When the (11-20) surface of Ti2GaC MAX phase in P63/mmc (4.6 Å film) is calculated with AM05 (remark: doubtful: it includes the strain energy of another functional's geometry), the surface energy is 2.64 J/m².

We ran PBEsol on Sn2Ge2C3 in R3m and found that its energy of formation is 0.80 eV per atom.

We ran r²SCAN on GeO2 in C2 (remark: signs depend on the cell's orientation) and found that its electrons' part of the Pockels coefficient (r43) is -0.98 pm/V, its electrons' part of the Pockels coefficient (r32) is -0.98 pm/V, its electrons' part of the Pockels coefficient (r22) is 0.68 pm/V, its electrons' part of the Pockels coefficient (r61) is 0.29 pm/V, its electrons' part of the Pockels coefficient (r41) is 0.22 pm/V and its electrons' part of the Pockels coefficient (r12) is 0.29 pm/V.

When orthorhombic Ag13Te in Cmcm is calculated with r²SCAN+rVV10, the net moment is 0.00 μB per atom.